{"compound": "tetragonal V2Pd3", "space_group": "I4/mmm", "method": "DFT-PBEsol", "conventional cell volume [Å³]": 138.0, "number of atoms in the cell": 10}
{"compound": "orthorhombic ZrSnO4", "space_group": "Cmmm", "method": "DFT-r2SCAN", "conventional cell volume (Z = 2) [Å³]": 150.4}
{"compound": "antiperovskite Co3InN", "method": "DFT-r2SCAN", "conventional cell volume [Å³]": 55.80, "number of formula units Z": 1, "volume per atom [Å³]": 11.16}
{"compound": "monoclinic InGaPAs", "space_group": "Pm", "method": "PET-MAD-S 1.6 (machine-learned potential)", "conventional cell volume [Å³]": 290.1, "number of formula units Z": 3, "volume per atom [Å³]": 24.18}
{"compound": "tetragonal Ga3BP4", "space_group": "P-4m2", "method": "DFT-r2SCAN", "conventional cell volume (Z = 1) [Å³]": 143.3}
{"compound": "tetragonal LuNi2Si2", "space_group": "I4/mmm", "method": "DFT-PBEsol", "conventional cell volume (10 atoms) [Å³]": 141.1}
{"compound": "trigonal EuNb2VN4", "space_group": "P-3m1", "method": "DFT-r2SCAN", "conventional cell volume [Å³]": 89.84, "number of formula units Z": 1}
{"compound": "monoclinic FeReO5", "space_group": "C2/c", "method": "r²SCAN+U+rVV10", "conventional cell volume (28 atoms) [Å³]": 422.2, "volume per atom [Å³]": 15.08}